crystal  symmetry  method  result
BaCa2GaO4F  I4/mcm  DFT-PBEsol  volume of the conventional unit cell 483.6 Å³; number of formula units Z 4
LiCu2VSe4  P-42m  DFT-PBEsol  volume of the conventional unit cell 183.9 Å³; number of formula units Z 1
Ag4Au5Cu  P2/m  PET-OMat-S (machine-learned potential)  volume of the conventional unit cell 172.9 Å³; number of atoms in the cell 10; volume per atom 17.29 Å³
K2InCr2HfSe8  C2/m  DFT-r2SCAN  volume of the conventional unit cell (56 atoms) 1373 Å³
InGaNSb  P3m1  MACE-MPA-0 (machine-learned potential)  volume of the conventional unit cell (4 atoms) 89.79 Å³
UBr2F2  C2/m  r2SCAN+rVV10  volume of the conventional unit cell (Z = 4) 523.6 Å³
SnSiAs2  R3m  r2SCAN+rVV10  volume of the conventional unit cell (hexagonal axes, 12 atoms) 310.2 Å³; volume per atom 25.85 Å³
PdPS  Pbcn  r2SCAN+rVV10  volume of the conventional unit cell (Z = 8) 434.6 Å³